formula  symmetry  theory  Sn 5p orbital occupancy per atom  band center ε_5p − E$_{F}$ of occupied Sn states [eV]  Si 3p orbital occupancy per atom  band center ε_3p − E$_{F}$ of occupied Si states [eV]
BaZn2SnSi  I4mm  r2SCAN  3.8  -2.75  3.8  -2.95